## tetragonal TaMoPt2 [I4/mmm, #139]
DFT-r2SCAN results
interband ε2 (0.5 eV): 29
interband ε2 (0.75 eV): 32
interband ε2 (1 eV): 39
interband ε2 (1.25 eV): 54
interband ε2 (1.5 eV): 44
interband ε2 (2 eV): 34

## 1T-VSeS
r²SCAN+rVV10 results
interband ε2 (0.5 eV): 20
interband ε2 (0.75 eV): 20
interband ε2 (1 eV): 23
interband ε2 (1.25 eV): 21
interband ε2 (1.5 eV): 12
interband ε2 (2 eV): 16

## cubic Y2IrCu [Fm-3m, #225]
DFT-r2SCAN results
interband ε2 (3 eV): 8.3
interband ε2 (5 eV): 14

## orthorhombic W3Al [Cmcm, #63]
DFT-r2SCAN results
interband ε2 (0.5 eV): 57
interband ε2 (0.75 eV): 43
interband ε2 (1 eV): 36
interband ε2 (1.25 eV): 31
interband ε2 (1.5 eV): 33
interband ε2 (2 eV): 30